Computed values

| crystal | symmetry | method | result |
|---|---|---|---|
| ScSnSbTe4 | F222 | PBE | unit cell volume 935.6 Å³; number of atoms in the cell 28 |
| InLiO2 | P6_3/mmc | MACE-MPA-0 (machine-learned potential) | volume of the unit cell 112.0 Å³; number of formula units Z 2; volume per atom 14.00 Å³ |
| ZrVAs | I4/mmm | r²SCAN | unit-cell volume 201.8 Å³; number of atoms in the cell 12 |
| stannite-type CuZn2InSe4 | - | HSE06 | cell volume 384.3 Å³; number of formula units Z 2 |
| cubic cadmium fluoride | - | PET-MAD-S 1.6 (machine-learned potential) | cell volume (12 atoms) 156.0 Å³; volume per atom 13.00 Å³ |
| PdAu2Sn4 | R-3m | PBEsol | volume of the conventional unit cell (hexagonal axes) 474.4 Å³; number of formula units Z 3; volume per atom 22.59 Å³ |
| α-carbon monoxide | - | vdW-DF2 | unit cell volume 164.8 Å³; number of atoms in the cell 8; volume per atom 20.60 Å³ |
| BH3Se | Pmc2_1 | r2SCAN+rVV10 | unit-cell volume (Z = 2) 124.2 Å³ |
| RhIrAl2 | Fm-3m | r²SCAN | unit cell volume 213.1 Å³; number of atoms in the cell 16 |
| CsRbLi4Sb2 | Pmm2 | r2SCAN+rVV10 | unit-cell volume 242.6 Å³; number of atoms in the cell 8; volume per atom 30.33 Å³ |
| rutile TaO2 | P42/mnm | PET-OMat-S (machine-learned potential) | unit-cell volume (Z = 2) 71.69 Å³; volume per atom 11.95 Å³ |
| Mg2Pd2Ga | Immm | HISS | conventional cell volume (Z = 2) 174.3 Å³ |
| Y12Co6Bi | Im-3 | r²SCAN | unit-cell volume (Z = 2) 929.5 Å³ |
| PbCdZnO4 | Imma | r²SCAN | volume of the conventional unit cell (28 atoms) 377.2 Å³ |
| GaB4P4As | R3m | PBEsol | cell volume (hexagonal axes, Z = 3) 403.2 Å³ |
| Zr6RuTe2 | P-62m | r2SCAN+rVV10 | cell volume V (9 atoms) 193.3 Å³ |